Computed values

Q: What does r2SCAN+U give for Ra2CrNpO6 (Fm-3m)?
A: The magnetisation is 0.079 T.

Task: estimate the HSEsol result for the MnLiF4(010) surface (#14) (9.3 Å thin film).
Answer: magnetic moment 0.67 μB per atom

Task: estimate the r2SCAN+U result for chromium(II) oxide (#66) (temp. 600 K).
Answer: frequency below which heat is carried (50%) 92 cm-1 and frequency below which heat is carried (90%) 233 cm-1

Task: estimate the r2SCAN result for La2FeGa6 (Fm-3m).
Answer: site moments (Fe) 2.77 μB

Q: What does r2SCAN+rVV10 and r2SCAN give for C2H4AgN5O5 (#9) (remark: signs depend on the cell's orientation)?
A: The piezoelectric stress coefficient (e11) is 0.36 C/m², the piezoelectric stress coefficient (e12) is 0.22 C/m², the piezoelectric stress coefficient (e13) is 0.16 C/m², the piezoelectric stress coefficient (e15) is -0.03 C/m², the piezoelectric stress coefficient (e24) is -0.06 C/m² and the piezoelectric stress coefficient (e26) is 0.15 C/m².

Q: What does r2SCAN give for In2MgF4 (#139)?
A: The quadrupole coupling size (In) is 38.8 MHz and the highest NQR line (In) is 6.46 MHz.

Q: What does PBEsol give for Au substituting for Mg in Mg2CdZn2O5 (I-4m2) (1 in 10)?
A: The substitution energy is 6.65 eV.

Task: estimate the r2SCAN result for ScCdNi4 (F-43m) (+2% uniaxial strain along [001], other dimensions held).
Answer: lowest optical phonon at the zone centre (negative if imaginary) 126.4 cm⁻¹

Task: estimate the r2SCAN result for Sm3NaGeS7 (#173).
Answer: elastic constant (C11) 117 GPa, elastic constant (C12) 38.1 GPa, elastic constant (C13) 54.4 GPa, elastic constant (C33) 86.9 GPa and elastic constant (C44) 44.4 GPa

Task: estimate the r2SCAN+U result for Ruddlesden-Popper Ni2K3F7.
Answer: bulk over shear modulus 2.01, longitudinal sound speed 5.44 km/s, transverse sound speed 2.98 km/s, mean sound speed 3.32 km/s, Debye temperature 409 K and minimum lattice thermal conductivity 1.1 W/(m K)

Task: estimate the r2SCAN+SOC result for free holes in cadmium hydroxide (#8).
Answer: Seebeck coefficient at 900 K (doping 1e+18 per cm³) 888 μV/K, Seebeck coefficient at 900 K (doping 1e+19 per cm³) 689 μV/K, Seebeck coefficient at 900 K (doping 1e+20 per cm³) 491 μV/K and Seebeck coefficient at 900 K (doping 1e+21 per cm³) 293 μV/K

Task: estimate the MGGAC result for SnMn2 (#189) (AFM stacking of FM (0001) layers).
Answer: calculated band gap 0.00 eV

Q: What does PBEsol+DMFT give for nickel-site gold (site 2 of 4) in Ni7Fe6Mn (#123) (14.3% Au-doped)?
A: The largest lasting moment of a d shell in the paramagnet is 2.973 μB and the largest instantaneous moment of a d shell is 3.267 μB.

Q: What does HSE06 give for a random solid solution of CuIn0.25Al0.75Te2 (#122)?
A: The gaps to the conduction edge at other points (zone-boundary point k = (0.5, 0.5, 0)) is 2.02 eV and the gaps to the conduction edge at other points (near k = (0.06, 0, 1)) is 2.15 eV.

Q: What does GFN1-xTB (tight binding) give for SnSi8C (#8)?
A: The bulk modulus is 93 GPa.

Q: What does r2SCAN+U give for CoNiCuO4 (#12)?
A: The states at the Fermi level is 0.19 per eV per atom.